Calculated properties

Within HSE06 + SOC, CB electrons in rhombohedral Ca$_{2}$AsI (R-3m, rhombohedral) is found to have a thermopower at 900 K for a doping level of 1e+18 cm⁻³ of -641 μV K⁻¹, a thermopower at 900 K for a doping level of 1e+19 cm⁻³ of -444 μV K⁻¹, a thermopower at 900 K for a doping level of 1e+20 cm⁻³ of -250 μV K⁻¹ and a thermopower at 900 K for a doping level of 1e+21 cm⁻³ of -93 μV K⁻¹. Within r2SCAN meta-GGA, a vacancy–vacancy defect pair (V$_\text{Al}$–V$_\text{O}$) in θ-aluminum oxide (C2/m, monoclinic) (remark: v_Al(-3) may not be converged) is found to have an E$_{bind}$ for (V$_\text{Al}$–V$_\text{O}$)$^{-1}$ formed from V$_\text{Al}^{-3}$ + V$_\text{O}^{+2}$ (positive means attraction) of 4.65 eV, an E$_{bind}$ for (V$_\text{Al}$–V$_\text{O}$)$^{-2}$ formed from V$_\text{Al}^{-3}$ + V$_\text{O}^{+1}$ (positive means attraction) of 2.91 eV and an E$_{bind}$ for (V$_\text{Al}$–V$_\text{O}$)$^{-3}$ formed from V$_\text{Al}^{-3}$ + V$_\text{O}^{0}$ (positive means attraction) of 0.29 eV.